When dyscrasite (Ag3Sb) in Pmm2, #25 is calculated with LDA, the volume of the unit cell (4 atoms) is 72.66 Å³.
When cubic BaTiO3 in Pm-3m, #221 is calculated with r2SCAN, the volume of the unit cell is 63.88 Å³ and the number of formula units Z is 1.
When triclinic Be8Sn7GeAs12P4 in P1, #1 is calculated with r²SCANh, the volume of the unit cell is 677.8 Å³, the number of formula units Z is 1 and the volume per atom is 21.18 Å³.
When tetragonal ZnAu2GeS4 in I-4, #82 is calculated with r2SCAN, the volume of the unit cell (16 atoms) is 376.0 Å³.